When CsKCa2Sb2 (P4mm, #99) is calculated with PBEsol, the volume per atom is 40 Å³/atom.

We ran r2SCAN on MgCoSi (Pnma, #62) and found that its real part of the dielectric constant at a wavelength of 633 nm is 0.95 and its imaginary part of the dielectric function at 633 nm is 16.

We ran r2SCAN+U, at the ground state's structure on La3Si2O7Cl3 (P21, #4) and found that its predicted Ce³⁺ 5d level position below the host CBM is 0.86 eV.

We ran r2SCAN on the (001) face of Ta33Zn7 (P21/m, #11) and found that its γ_surf is 1.2 J/m^2.

We ran r2SCAN on SrCu2Zn4 (I4/mmm, #139) and found that its reflectance trough wavelength is 470 nm and its dip reflectance is 52 %.

We ran a dielectric-dependent hybrid with spin–orbit coupling on the La0.5Bi0.5ScO3–La0.5Y0.5ScO3 heterointerface grown on KNbO3(001) and found that its VBO (La0.5Bi0.5ScO3 − La0.5Y0.5ScO3) is 0.845 eV, its theoretical band gap Eg of La0.5Bi0.5ScO3 is 3.82 eV and its theoretical band gap Eg of La0.5Y0.5ScO3 is 6.31 eV.

We ran HSE06 with r2SCAN's spin-orbit shift on an YOI/HfS2 heterobilayer and found that its theoretical band gap Eg of HfS2 is 2.01 eV and its theoretical band gap Eg of YOI is 4.44 eV.

We ran r2SCAN with HSE06 band edges on a sulfur self-interstitial in rock-salt magnesium sulfide (in the growth that favours it most) and found that its defect formation energy of the +2 charge state for EF at the valence band edge is 1.25 eV, its defect formation energy of the +1 charge state for EF at the valence band edge is 1.51 eV, its defect formation energy of the 0 charge state for EF at the valence band edge is 2.46 eV, its defect formation energy of the -1 charge state for EF at the valence band edge is 7.23 eV and its defect formation energy of the -2 charge state for EF at the valence band edge is 11.05 eV.

When Sr2ZnSb2 (Ibam) is calculated with r2SCAN+rVV10, the VB1–VB2 splitting is 0.00 eV.

When Sc2Mo (P4/nmm, #129) is calculated with r2SCAN, the magnetic moment is 0.2 μ_B/atom.

We ran r2SCAN on BaSrCa2In2 (P-3m1, #164) and found that its intensity reflection coefficient at 450 nm is 37 %, its intensity reflection coefficient at 550 nm is 56 %, its intensity reflection coefficient at 633 nm is 59 % and its intensity reflection coefficient at 650 nm is 58 %.

We ran r2SCAN+rVV10 with HSE06 band edges on an aluminum substitutional on zinc in Zn2TeSe (Cm, #8) (site 2a at 0 0 0) and found that its (+1/0) donor level above the valence band is 2.08 eV and its (+1/0) donor level below the conduction band is 0.02 eV.

When AgTaTe4 (P-1, #2) is calculated with r2SCAN+rVV10, the N(EF) is 0.20 per eV per atom.

When WMoRh2 (P4/mmm, #123) is calculated with r2SCAN, the bulk modulus K is 303 GPa.

When PbFePtO6 (P-3, #147) is calculated with r2SCAN, the magnetic moment is 0.0 μ_B/atom.

We ran r2SCAN+rVV10 on As2Te2Se (R-3m) and found that its average on-site IFC (As) is 70 N/m, its average on-site IFC (Te) is 82 N/m and its average on-site IFC (Se) is 65 N/m.

We ran r2SCAN on beryllium selenide (P42/mnm, #136) and found that its average frequency weighted by the Be partial VDOS is 466 cm-1 and its average frequency weighted by the Se partial VDOS is 165 cm-1.

We ran r2SCAN+rVV10 on Ba5Hf4S13 (I4/mmm, #139) and found that its formation enthalpy is -2.2 eV per atom.

When Ni2Rh3O8 (C2/m, #12) is calculated with r2SCAN+U, the logarithmic volume derivative of the magnetic moment is 0.54 and the bulk modulus B is 134 GPa.

We ran r2SCAN on zinc silicate-V and found that its principal component of the electric field gradient at the silicon site is 2.82 ×10²¹ V/m² and its EFG asymmetry parameter η at the Si site is 0.12.

When Sr3Mg3Al8 (Immm, #71) is calculated with r2SCAN, the volume per atom is 24 Å³/atom.

When C7H9NOS (P21/c) is calculated with HSE06, the theoretical band-gap energy is 4.7 eV.

When Bi3InSe6 (R3m, #160) is calculated with r2SCAN, the NLO coefficient d_powder is 15.1 pm/V, the largest nonlinear optical coefficient d with fundamental and second harmonic polarised in the same direction is 19.7 pm/V and the nonlinear optical Miller delta δM is 0.007 pm/V.

We ran r2SCAN with HSE06 band edges on a potassium substitutional on barium in Ba2Si5N8 (Pmn21, #31) (site 2a at 0 0.14 0.37) (remark: further charges may be stable) and found that its unpaired-electron count n_unp at a net charge of 0 is 1 and its unpaired-electron count n_unp at a net charge of -1 is 0.00.

We ran PBEsol+DMFT on MnGa2S4 (P-3m1) (remark: not the ground state) and found that its largest screened d-shell local moment in the paramagnetic phase is 4.526 Bohr magnetons and its largest instantaneous d-shell magnetic moment is 4.568 Bohr magnetons.

We ran r2SCAN+rVV10 on P4/nmm HfSiS(001) on Pm-3n Nb3Au(100) and found that its ideal work of separation is 2.38 J/m^2, its d_min (film–substrate) is 2.58 Å and its work function of HfSiS minus that of Nb3Au is 0.28 eV.

When Ni5GaBi (P4/mmm, #123) is calculated with r2SCAN, the Im ε_inter at ħω = 3 eV is 10 and the Im ε_inter at ħω = 5 eV is 8.6.

We ran r2SCAN on V4MoFe3 (Pmmm, #47) and found that its color coordinate L* is 79, its redness (a*) is 0.00, its CIE 1976 b* coordinate is -1 and its C* (CIELAB color) is 1.

We ran r2SCAN on Mg3Ag2Sn (P4/mmm) and found that its intensity reflection coefficient at 450 nm is 77 %, its intensity reflection coefficient at 550 nm is 84 %, its intensity reflection coefficient at 633 nm is 85 % and its intensity reflection coefficient at 650 nm is 84 %.

We ran r2SCAN on AuScSnS3 (Cmcm, #63) and found that its VB1–VB2 splitting is 0.26 eV.

We ran revTPSS on IrPtSi (F-43m, #216) and found that its formation enthalpy is -0.7 eV per atom.

We ran r2SCAN+D4 on Ca2MgO3 (Immm, #71) and found that its volume per atom is 12 Å³/atom.